| Compound | Space group | Functional | Result |
|---|---|---|---|
| monoclinic intermetallic NiRhCu | P21/m | r2SCAN + spin-orbit coupling | orbital moments (spins along b, Ni) 0.059 μB |
| orthorhombic Cu3MnS2Te2 | Cmm2 | r2SCAN + spin-orbit coupling | orbital moments (spins along b, Mn) 0.075 μB |
| tetragonal francium manganese fluoride Fr2MnF5 | P4/mmm | r2SCAN + spin-orbit coupling | orbital moments (spins along c, Mn) -0.027 μB; orbital moments (spins along a, Mn) -0.004 μB |
| tetragonal intermetallic V2FeNi | P4/mmm | r2SCAN + spin-orbit coupling | orbital moments (spins along c, V) -0.020 μB; orbital moments (spins along c, Ni) 0.022 μB; orbital moments (spins along a, V) -0.018 μB; orbital moments (spins along a, Ni) 0.023 μB |
| tetragonal intermetallic Fe2Co5Ni | I4/mmm | r2SCAN + spin-orbit coupling | orbital moments (spins along c, Ni) 0.037 μB; orbital moments (spins along a, Ni) 0.037 μB |
| tetragonal intermetallic Co4NiAl5 | P4/mmm | r2SCAN + spin-orbit coupling | orbital moments (spins along a, Ni) 0.007 μB; orbital moments (spins along c, Ni) 0.001 μB |
| monoclinic Cl2I4Rb2V | C2/m | r2SCAN + spin-orbit coupling | orbital moments (spins along [0.02 1 0.14], V) -0.060 μB; orbital moments (spins along [0.02 1 0.14], I) 0.007 μB; orbital moments (spins along [0.01 −0.12 1], V) -0.062 μB; orbital moments (spins along [0.01 −0.12 1], I) 0.007 μB |
| tetragonal intermetallic HfCo2Cu | P4/mmm | r2SCAN + spin-orbit coupling | orbital moments (spins along c, Co) 0.030 μB; orbital moments (spins along a, Co) 0.044 μB |
| Ni9PdAl2 | P4/mmm | r2SCAN + spin-orbit coupling | orbital moments (spins along a, Pd) 0.034 μB |
| cubic manganese vanadium selenide MnV4Se8 | F-43m | r2SCAN + spin-orbit coupling | orbital moments (spins along a, Mn) 0.011 μB; orbital moments (spins along a, V) -0.014 μB |
| tetragonal scandium cobalt iridium boride ScCoIr2B | P4/mmm | r2SCAN + spin-orbit coupling | orbital moments (spins along c, Sc) -0.003 μB; orbital moments (spins along c, Co) 0.051 μB |
| CoRhPt2 | P4/mmm | r2SCAN + spin-orbit coupling | orbital moments (spins along c, Co) 0.101 μB; orbital moments (spins along c, Rh) 0.041 μB; orbital moments (spins along a, Pt) 0.041 μB |
| Mn2CoSi | I4/mmm | r2SCAN + spin-orbit coupling | orbital moments (spins along c, Co) 0.028 μB |
| hexagonal zirconium iron telluride Zr6FeTe2 | P-62m | r2SCAN + spin-orbit coupling | orbital moments (spins along c, Fe) 0.056 μB |
| cubic nickel iron telluride Ni3FeTe4 | P-43m | r2SCAN + spin-orbit coupling | orbital moments (spins along a, Fe) 0.087 μB; orbital moments (spins along b, Fe) 0.095 μB |
| hexagonal iron arsenide | P63/mmc | r2SCAN + spin-orbit coupling | orbital moments (spins along c, Fe) 0.081 μB; orbital moments (spins along [120], Fe) 0.064 μB |
| cubic intermetallic NbCoRuZn | F-43m | r2SCAN + spin-orbit coupling | orbital moments (spins along c, Ru) 0.002 μB |
| VFeRhIr | I-4m2 | r2SCAN + spin-orbit coupling | orbital moments (spins along c, V) 0.007 μB; orbital moments (spins along a, V) -0.004 μB; orbital moments (spins along a, Fe) 0.054 μB |
| Tl2CuCrS4 | Fddd | r2SCAN + spin-orbit coupling | orbital moments (spins along a, Cu) 0.011 μB; orbital moments (spins along a, Cr) -0.006 μB; orbital moments (spins along b, Cu) 0.008 μB |
| cubic tantalum iron boride Ta2Fe21B6 | Fm-3m | r2SCAN + spin-orbit coupling | orbital moments (spins along a, Ta) -0.047 μB |
| orthorhombic strontium chromium boride SrCr2B6 | Immm | r2SCAN + spin-orbit coupling | orbital moments (spins along c, Cr) -0.008 μB |
| B19 VPt | Pmma | r2SCAN + spin-orbit coupling | orbital moments (spins along c, V) 0.020 μB |
| tetragonal intermetallic Ti4CoRh | P4/mmm | r2SCAN + spin-orbit coupling | orbital moments (spins along c, Co) 0.037 μB; orbital moments (spins along a, Co) 0.039 μB |
| tetragonal intermetallic Zr3Mn2Cu | P4/mmm | r2SCAN + spin-orbit coupling | orbital moments (spins along c, Cu) 0.003 μB; orbital moments (spins along a, Cu) 0.006 μB |